With r2SCAN+rVV10, we obtain for barium arsenate (R3̄m) a total magnetic moment per formula unit of 0.00 Bohr magnetons.

Calculations on BeMnSiTe4 (I-4) with r2SCAN+rVV10 yield a total magnetic moment per formula unit of 0.00 Bohr magnetons.

With r²SCAN, we obtain for Ca3Ti2VN6 (P21/m) a total magnetic moment per formula unit of 0.00 Bohr magnetons.

Calculations on MnRhTi₂ (Fm3̄m) with r²SCAN yield a total magnetic moment per formula unit of 0.00 Bohr magnetons.

With PBE, we obtain for CaNi₄O₈ (R3̄m) (remark: other calculations of this phase find no net moment) a total magnetic moment per formula unit of 1.72 Bohr magnetons.

With r2SCAN+rVV10, we obtain for AgCuSnTe₃ (Cc) a total magnetic moment per formula unit of 0.00 Bohr magnetons.

Calculations on AlLu₄Ru₂Sc₂ (Immm) with r²SCAN yield a total magnetic moment per formula unit of 0.00 Bohr magnetons.

Calculations on Au₂C₂Ir₂Ti₃ (P3̄m1) with r²SCAN yield a total magnetic moment per formula unit of 0.00 Bohr magnetons.

With r2SCAN0, we obtain for Lu8Y7BiO24 (P-3m1) a total magnetic moment per formula unit of 0.00 Bohr magnetons.

With r2SCAN+U, we obtain for Li2FeSiO4 (P21/c) a total magnetic moment per formula unit of 0.00 Bohr magnetons.

With r2SCAN+rVV10, we obtain for Ga5As3Se3 (Cm) a total magnetic moment per formula unit of 0.00 Bohr magnetons.

With optB86b-vdW, we obtain for Br₃CaGa (R3c) a total magnetic moment per formula unit of 0.00 Bohr magnetons.

Calculations on As₃ScW (P1̄) with r2SCAN+rVV10 yield a total magnetic moment per formula unit of 0.00 Bohr magnetons.

With r²SCAN, we obtain for LiIrIn2 (Fm-3m) a total magnetic moment per formula unit of 0.00 Bohr magnetons.

With HSEsol, we obtain for Ag₃CsTe₂ (P3̄m1) a total magnetic moment per formula unit of 0.00 Bohr magnetons.

Calculations on Cs₂O₂Sn (P1̄) with r2SCAN+rVV10 yield a total magnetic moment per formula unit of 0.00 Bohr magnetons.

Calculations on pyrochlore Mn₂O₇Tl₂ with r²SCAN yield a total magnetic moment per formula unit of 6.00 Bohr magnetons.

With r²SCAN, we obtain for CoLaSc₂ (C2/m) a total magnetic moment per formula unit of 0.00 Bohr magnetons.

With r²SCAN, we obtain for As₂HgLa₅O (I4/mcm) a total magnetic moment per formula unit of 0.00 Bohr magnetons.

With PBEsol, we obtain for CoFePd₄Ta₂ (Cmmm) (remark: another spin order may be lower) a total magnetic moment per formula unit of 2.93 Bohr magnetons.

With r²SCAN, we obtain for Th3AsN3 (R-3) a total magnetic moment per formula unit of 0.00 Bohr magnetons.

With r²SCAN, we obtain for Hg₂Rb (Imma) a total magnetic moment per formula unit of 0.00 Bohr magnetons.

Calculations on Te₅Ti (Cmcm) with r2SCAN+rVV10 yield a total magnetic moment per formula unit of 0.00 Bohr magnetons.

Calculations on Co₃Nb₂O₈ (C2/c) with r²SCAN yield a total magnetic moment per formula unit of 0.00 Bohr magnetons.